Calculated properties

* LiBa2Sr2B3N6 (space group No. 69): PET-OMAD-S (machine-learned potential) unit-cell volume (Z = 4) 869.3 Å³, volume per atom 15.52 Å³
* Cd5S2Se2Te (space group No. 119): Stillinger-Weber (force field) volume of the conventional unit cell 552.7 Å³, number of formula units Z 2
* NiAs-type TiAs: r²SCAN conventional cell volume 70.52 Å³, number of atoms in the cell 4, volume per atom 17.63 Å³
* Pd2ZrSi2 (palladium zirconium silicide) (space group No. 139): GGA-PBEsol cell volume (10 atoms) 155.6 Å³, volume per atom 15.56 Å³
* PbGe5 (lead germanide) (space group No. 4): RPBE cell volume V 298.1 Å³, number of atoms in the cell 12
* HfTa3Pd2Si4 (space group Cm): r²SCAN unit cell volume (Z = 2) 306.6 Å³
* Hf3Hg2C2 (hafnium mercury carbide) (space group No. 166): SCAN cell volume (hexagonal axes, 21 atoms) 342.3 Å³
* Ba2Sr2Mg4Si3Ge (space group No. 107): HSE unit-cell volume (24 atoms) 654.3 Å³